Calculated properties

PBEsol Born-Oppenheimer dynamics gives Cd knocked out of AlP at +0.2% strain a displacement threshold of 6.80 eV.